C16H10AuN6NaS6 (P21/c) | r2SCAN+rVV10 | K/G: 2.87 | longitudinal wave speed cL: 3.07 km s⁻¹ | shear wave velocity: 1.50 km s⁻¹ | Debye-averaged speed of sound: 1.68 km s⁻¹ | Debye temperature θD: 212 K | minimal lattice thermal conductivity (k_min): 0.60 W/(m·K)
Ag2Cr2TiSe6 (P-31m) | r²SCAN | K/G: 3.34 | longitudinal wave speed cL: 3.88 km s⁻¹ | shear wave velocity: 1.79 km s⁻¹ | Debye-averaged speed of sound: 2.02 km s⁻¹ | Debye temperature θD: 218 K | minimal lattice thermal conductivity (k_min): 0.54 W/(m·K)
C6H5N2NaO6 (C2) | r2SCAN+rVV10 | K/G: 2.32 | longitudinal wave speed cL: 4.51 km s⁻¹ | shear wave velocity: 2.36 km s⁻¹ | Debye-averaged speed of sound: 2.64 km s⁻¹ | Debye temperature θD: 369 K | minimal lattice thermal conductivity (k_min): 1.1 W/(m·K)
filled skutterudite CaFe4Sb12 | r²SCAN (remark: metallic, and in good metals electrons carry most of the heat) | K/G: 1.35 | longitudinal wave speed cL: 4.46 km s⁻¹ | shear wave velocity: 2.72 km s⁻¹ | Debye-averaged speed of sound: 3.01 km s⁻¹ | Debye temperature θD: 315 K | minimal lattice thermal conductivity (k_min): 0.68 W/(m·K)